Simulation summary

With HISS, we obtain for Ge4Na2O9 [Pca2_1, No. 29] a unit-cell volume of 730.5 Å³ and a number of formula units Z of 4.